Computed values

Compound & Space group & Case & Functional & Result \\
\hline
monoclinic Ca2TaWO6 & P21/c, #14 & T/K = 300 & r²SCAN+U & median heat-carrier MFP 33 nm; median group velocity of heat-carrying phonons 3.1 km/s; median phonon lifetime (heat-carrying modes) 10 ps \\
rhombohedral Cd2Hg2ZnS5 & R3m, #160 & - & PET-OMat-S (machine-learned potential) & shear modulus (VRH average) 18.33 GPa; Young's modulus (Voigt–Reuss–Hill average) 49.35 GPa; elastic stiffness constant C11 80.99 GPa; elastic stiffness constant C12 39.42 GPa; elastic stiffness constant C13 36.85 GPa; elastic stiffness constant C33 93.51 GPa \\